DFT results

compound; symmetry; method; result
NaAu(CN3S2)2·3H2O; P-1; r²SCAN+rVV10; "EFG asymmetry (Na) 1; magnitude of the Na quadrupole coupling constant 0.978 MHz; highest nuclear quadrupole resonance frequency of sodium 0.564 MHz"
Cl6KLi2Sb; R-3; r²SCAN+rVV10; "EFG asymmetry (Sb) 0.00; magnitude of the Sb quadrupole coupling constant 12.8 MHz; highest nuclear quadrupole resonance frequency of antimony 3.84 MHz; electric field gradient Vzz at Cl 8.83 ×10²¹ V/m²; EFG asymmetry (Cl) 0.12; magnitude of the Cl quadrupole coupling constant 17.4 MHz"